trigonal AcAgSO6 (space group P312, no. 149) by r²SCAN → optical reflectance for 589 nm light 44.32 %, refractive index n (λ = 589 nm) 0.898, optical extinction coefficient at a wavelength of 589 nm 1.688, refractive index n (λ = 193 nm) 1.877, optical extinction coefficient at a wavelength of 193 nm 0.290
triclinic Pr3CBr5 (space group P-1, no. 2) by r2SCAN+rVV10 (remark: 4f levels left out) → calculated Eg 0.56 eV
UPd2Ge2 (space group I4/mmm) by r²SCAN → Fermi-level DOS including spin-orbit effects 0.73 per eV per atom
I-Cu2MoS4 (space group I-42m, no. 121), at 300 K by r2SCAN+rVV10 → 50% quantile of the κL-weighted phonon frequency distribution 55 1/cm, 90% quantile of the κL-weighted phonon frequency distribution 128 1/cm
KO3I (space group P21/m) by SevenNet-0 (machine-learned potential) (remark: doubtful: it relaxed to a cell whose proportions differ from the given one's by over 8%) → formation enthalpy -1.02 eV per atom; vs observed: formation enthalpy = -508.2 kJ/mol (monoclinic, 298 K)
trigonal SnGe14C (space group P3m1, no. 156) by BEEF-vdW → density of states N(E) averaged over approximately EF ± 0.4 eV 0.090 states/eV per atom
V3Si deposited on Ge(001) by r²SCAN → energy per unit interface area 0.839 J/m2
tetragonal MoPt4 (space group I4/m, no. 87) by HSE03 → calculated Eg 0.00 eV
orthorhombic K4SnSe4 (space group Pnma, no. 62) by r2SCAN+rVV10 → compression modulus 17 GPa
Yb deposited on Ga2AsSb(110) by r2SCAN with HSE06 band edges (remark: this method failed a lab check: a barrier's change between two contacts on one III–V crystal; this method failed a lab check: a barrier's change between two nitrides or other such compounds on Si or Ge) → φBn 0.12 eV, φBp 0.29 eV
chalcopyrite ZnSiSb2 by HSE06 → calculated minimum direct energy gap 1.29 eV, calculated band gap in the presence of spin-orbit coupling 0.97 eV, theoretical density 5.07 g/cc, energy above the convex hull of competing phases 49 meV per atom
triclinic Po3Br (space group P-1, no. 2) by r2SCAN+rVV10 → per-atom electron population of the occupied Po(6p) states 3.8, barycentre of the filled part of the Po 6p band referenced to the Fermi energy -3.25 eV, per-atom electron population of the occupied Br(4p) states 5.5, barycentre of the filled part of the Br 4p band referenced to the Fermi energy -2.95 eV
AgNi2AuO4 (space group P-6m2) by r2SCAN+U → spectral width of the hyperbolic regime 0.00 eV, mean ε2 over 800–2500 nm (interband only, no Drude term) 7.6
monoclinic KGdGeS4 (space group P21, no. 4) by r2SCAN+rVV10 and HSE06 (remark: signs depend on the cell's orientation) → e34 component of the piezoelectric stress tensor -0.06 C/m2, e36 component of the piezoelectric stress tensor 0.03 C/m2
rhombohedral AlAgF6 (space group R-3, no. 148), -2% uniaxial strain along [0001] by PBEsol → volume 11.9 Å³ per atom
tetragonal WRh8 (space group I4/mmm, no. 139) by r²SCAN → DOS at EF 0.96 per eV per atom